| Compound | Space group | Functional | Remark | Bulk over shear modulus | Longitudinal sound speed [km/s] | Transverse sound speed [km/s] | Mean sound speed [km/s] | Debye temperature [K] | Minimum lattice thermal conductivity [W/(m K)] |
|---|---|---|---|---|---|---|---|---|---|
| In5PrRh | P4/mmm, no. 123 | r2SCAN meta-GGA | metallic, and in good metals electrons carry most of the heat | 1.77 | 4.02 | 2.28 | 2.54 | 263 | 0.58 |
| SrFe2Ga3 | Cmcm | r2SCAN meta-GGA | metallic, and in good metals electrons carry most of the heat | 1.61 | 4.75 | 2.76 | 3.07 | 347 | 0.83 |